ScMg8 (I4/mmm, #139) was studied in r2SCAN meta-GGA, where its hull distance equals 10 meV atom⁻¹, its cohesive energy of the solid equals 1.97 eV per atom, its electronic DOS g(E_F) equals 0.49 per eV per atom, its γ_band equals 10.44 mJ/(mol K²) and its volumetric mass density equals 1.94 g/cm3. NbPd4 (I4/m, #87) (-1.5% (001) biaxial strain) was studied in PBEsol+DMFT, where its γ_el equals 8.035 mJ/(mol K²). Within PBEsol+DMFT, the (110) surface of Sc3CoCu2 (P4/mmm, #123) (slab thickness = 8.9 Å) is found to have a γ_el of 13.782 mJ/(mol K²). Mg17CuAl11 (Cm, #8) was studied in r2SCAN meta-GGA, where its hull distance equals 13 meV atom⁻¹, its cohesive energy of the solid equals 2.53 eV per atom, its electronic DOS g(E_F) equals 0.31 per eV per atom, its γ_band equals 21.5 mJ/(mol K²) and its volumetric mass density equals 2.28 g/cm3.